First-principles data

Ta4CoB [P4/mcc, #124]
functional: DFT-r2SCAN
mean net atomic charge of Ta from Bader analysis: 0.70 e
mean net atomic charge of Co from Bader analysis: -1.26 e
mean net atomic charge of B from Bader analysis: -1.55 e

Ti4Ru6Bi2SbAs [Cm, #8], -3% equibiaxial strain in (001)
functional: DFT-r2SCAN
lattice parameter a: 13.87 Å
unit-cell edge length b: 4.278 Å
cell length c: 7.851 Å
ρ: 10.22 g/cm^3
mean distance to the closest neighbouring atom: 2.528 Å
shortest Sb nearest-neighbour distance: 2.544 Å

rhombohedral LaAlO3 [R-3c, #167], -4.5% (0001) biaxial strain, out-of-plane dimension fixed
functional: r2SCAN+D3(BJ)-ATM
energy relative to the unstrained structure: 78.75 meV/atom
average of the two in-plane principal stresses (tension taken as positive): -29.30 GPa

Na2PbRh2O6 [C2/m, #12]
functional: DFT-r2SCAN
energy spacing of the two uppermost valence bands: 0.00 eV